At the r2SCAN meta-GGA level, CaCoRhAs2 [I-4m2, #119] shows a n(As 4p) per atom summed over filled states of 3.8 and an occupied As 4p band centre relative to EF of -4.55 eV.
According to r²SCAN+rVV10, NaCuZrTe3 [Pnma, #62] has a n(Te 5p) per atom summed over filled states of 4.7 and a DOS-weighted average of E − E_VBM over occupied Te 5p states of -2.89 eV.
According to r2SCAN meta-GGA, Y5Al2 [Ibam, #72] has a n(Y 4d) per atom summed over filled states of 2.0, an occupied Y 4d band centre relative to EF of -1.21 eV, a n(Al 3p) per atom summed over filled states of 2.6 and an occupied Al 3p band centre relative to EF of -1.57 eV.
At the r2SCAN meta-GGA level, Sc2NiAl4Si2 [I4/mmm] shows a n(Sc 3d) per atom summed over filled states of 2.0, an occupied Sc 3d band centre relative to EF of -2.22 eV, a n(Ni 3d) per atom summed over filled states of 8.9, an occupied Ni 3d band centre relative to EF of -3.30 eV, a n(Al 3p) per atom summed over filled states of 2.2 and an occupied Al 3p band centre relative to EF of -4.69 eV.
At the r²SCAN+rVV10 level, C16H14Br2N2 [P21/c, #14] shows a n(C 2p) per atom summed over filled states of 2.8, a DOS-weighted average of E − E_VBM over occupied C 2p states of -4.78 eV, a n(H 1s) per atom summed over filled states of 0.7, a DOS-weighted average of E − E_VBM over occupied H 1s states of -5.53 eV, a n(N 2p) per atom summed over filled states of 3.6 and a DOS-weighted average of E − E_VBM over occupied N 2p states of -2.86 eV.
According to r2SCAN meta-GGA, Au5Zn2Al [Pbam, #55] has a n(Au 5d) per atom summed over filled states of 9.7, an occupied Au 5d band centre relative to EF of -5.16 eV, a n(Zn 3d) per atom summed over filled states of 10, an occupied Zn 3d band centre relative to EF of -7.91 eV, a n(Al 3p) per atom summed over filled states of 2.8 and an occupied Al 3p band centre relative to EF of -4.67 eV.
At the r²SCAN+rVV10 level, C16H19IO3S [P-1, #2] shows a n(C 2p) per atom summed over filled states of 2.8, a DOS-weighted average of E − E_VBM over occupied C 2p states of -4.93 eV, a n(H 1s) per atom summed over filled states of 0.7, a DOS-weighted average of E − E_VBM over occupied H 1s states of -5.17 eV, a n(O 2p) per atom summed over filled states of 4.5 and a DOS-weighted average of E − E_VBM over occupied O 2p states of -4.29 eV.
At the r²SCAN+rVV10 level, ordered Mg0.5Hg0.5Se [I-42d, #122] shows a n(Hg 5d) per atom summed over filled states of 10, a DOS-weighted average of E − E_VBM over occupied Hg 5d states of -6.08 eV, a n(Se 4p) per atom summed over filled states of 5.2 and a DOS-weighted average of E − E_VBM over occupied Se 4p states of -1.90 eV.
According to r²SCAN+rVV10, C4H10CaN8O6 [P-1, #2] has a n(H 1s) per atom summed over filled states of 0.4 and a DOS-weighted average of E − E_VBM over occupied H 1s states of -7.53 eV.
At the r²SCAN+rVV10 level, C17H12BrFN2O2 [P-1, #2] shows a n(N 2p) per atom summed over filled states of 3.3, a DOS-weighted average of E − E_VBM over occupied N 2p states of -6.00 eV, a n(Br 4p) per atom summed over filled states of 5.0, a DOS-weighted average of E − E_VBM over occupied Br 4p states of -2.69 eV, a n(F 2p) per atom summed over filled states of 5.2 and a DOS-weighted average of E − E_VBM over occupied F 2p states of -6.26 eV.
According to r2SCAN meta-GGA, celsian (BaAl2Si2O8) has a n(O 2p) per atom summed over filled states of 5.2 and a DOS-weighted average of E − E_VBM over occupied O 2p states of -2.21 eV.
At the r²SCAN+rVV10 level, RbAuGeSe3 [C2/m, #12] shows a n(Ge 4p) per atom summed over filled states of 2.3, a n(Se 4p) per atom summed over filled states of 4.6 and a DOS-weighted average of E − E_VBM over occupied Se 4p states of -2.42 eV.
According to r²SCAN+rVV10, Ni(IO3)2·2H2O [Pbca] has a n(Ni 3d) per atom summed over filled states of 8.2, a DOS-weighted average of E − E_VBM over occupied Ni 3d states of -1.21 eV, a n(H 1s) per atom summed over filled states of 0.4, a DOS-weighted average of E − E_VBM over occupied H 1s states of -7.74 eV, a n(I 5p) per atom summed over filled states of 2.2 and a DOS-weighted average of E − E_VBM over occupied I 5p states of -5.97 eV.
According to r²SCAN+U, Ba2LuCu3O6 [P4/mmm, #123] has a n(Cu 3d) per atom summed over filled states of 9.4, a DOS-weighted average of E − E_VBM over occupied Cu 3d states of -3.46 eV, a n(O 2p) per atom summed over filled states of 5.2 and a DOS-weighted average of E − E_VBM over occupied O 2p states of -2.75 eV.
At the r2SCAN meta-GGA level, Rh4Cu3Sb [I4/mmm, #139] shows a n(Rh 4d) per atom summed over filled states of 8.5, an occupied Rh 4d band centre relative to EF of -2.37 eV, a n(Cu 3d) per atom summed over filled states of 9.7, an occupied Cu 3d band centre relative to EF of -2.37 eV, a n(Sb 5s) per atom summed over filled states of 1.4 and an occupied Sb 5s band centre relative to EF of -10.83 eV.
At the r2SCAN meta-GGA level, Sr2SnGe3 [Pnma] shows a n(Sn 5s) per atom summed over filled states of 1.4, an occupied Sn 5s band centre relative to EF of -7.84 eV, a n(Sn 5p) per atom summed over filled states of 2.6, an occupied Sn 5p band centre relative to EF of -3.83 eV, a n(Ge 4s) per atom summed over filled states of 1.6 and an occupied Ge 4s band centre relative to EF of -8.54 eV.
At the r2SCAN meta-GGA level, FeGeSi30 [P1] shows a n(Fe 3d) per atom summed over filled states of 7.0, a DOS-weighted average of E − E_VBM over occupied Fe 3d states of -1.08 eV, a n(Ge 4s) per atom summed over filled states of 1.3, a DOS-weighted average of E − E_VBM over occupied Ge 4s states of -9.01 eV, a n(Ge 4p) per atom summed over filled states of 2.8 and a DOS-weighted average of E − E_VBM over occupied Ge 4p states of -3.31 eV.
At the r2SCAN meta-GGA level, Zr9Mo4Rh [P63/mmc, #194] shows a n(Zr 4d) per atom summed over filled states of 3.0, an occupied Zr 4d band centre relative to EF of -1.62 eV, a n(Mo 4d) per atom summed over filled states of 5.3, an occupied Mo 4d band centre relative to EF of -2.03 eV, a n(Rh 4d) per atom summed over filled states of 8.3 and an occupied Rh 4d band centre relative to EF of -3.41 eV.
At the r²SCAN+rVV10 level, C26H26N2S4 [P1, #1] shows a n(C 2p) per atom summed over filled states of 2.8, a DOS-weighted average of E − E_VBM over occupied C 2p states of -6.25 eV, a n(H 1s) per atom summed over filled states of 0.7, a DOS-weighted average of E − E_VBM over occupied H 1s states of -6.73 eV, a n(N 2p) per atom summed over filled states of 3.4 and a DOS-weighted average of E − E_VBM over occupied N 2p states of -4.95 eV.
According to r2SCAN meta-GGA, Sc3RhGa2AlGe2 [Amm2, #38] has a n(Sc 3d) per atom summed over filled states of 1.9, an occupied Sc 3d band centre relative to EF of -2.41 eV, a n(Rh 4d) per atom summed over filled states of 8.4, an occupied Rh 4d band centre relative to EF of -3.25 eV, a n(Ga 4s) per atom summed over filled states of 1.0 and an occupied Ga 4s band centre relative to EF of -7.53 eV.
According to r2SCAN meta-GGA, Sc4ZnGaAl2 [R-3m, #166] has a n(Sc 3d) per atom summed over filled states of 2.0, an occupied Sc 3d band centre relative to EF of -1.75 eV, a n(Zn 3d) per atom summed over filled states of 9.9, an occupied Zn 3d band centre relative to EF of -7.34 eV, a n(Ga 4s) per atom summed over filled states of 1.2 and an occupied Ga 4s band centre relative to EF of -6.74 eV.
At the r2SCAN meta-GGA level, Ca2Rh4Sn3 [Cmce] shows a n(Rh 4d) per atom summed over filled states of 8.6, an occupied Rh 4d band centre relative to EF of -2.18 eV, a n(Sn 5s) per atom summed over filled states of 1.4, an occupied Sn 5s band centre relative to EF of -8.03 eV, a n(Sn 5p) per atom summed over filled states of 2.8 and an occupied Sn 5p band centre relative to EF of -3.31 eV.
At the r2SCAN meta-GGA level, Ca2SnO2S2 [C2/m, #12] shows a n(S 3p) per atom summed over filled states of 5.0 and a DOS-weighted average of E − E_VBM over occupied S 3p states of -1.49 eV.
At the r²SCAN+rVV10 level, Y2Br3 [C2/m] shows a n(Y 4d) per atom summed over filled states of 1.8, a DOS-weighted average of E − E_VBM over occupied Y 4d states of -2.40 eV, a n(Br 4p) per atom summed over filled states of 5.3 and a DOS-weighted average of E − E_VBM over occupied Br 4p states of -4.99 eV.